We ran r²SCAN on orthorhombic YFeO3 in Pnma and found that its unit cell volume (Z = 4) is 224.2 Å³.

When MgRuIrSn in F-43m, cubic is calculated with r²SCAN, the unit cell volume (Z = 4) is 248.6 Å³.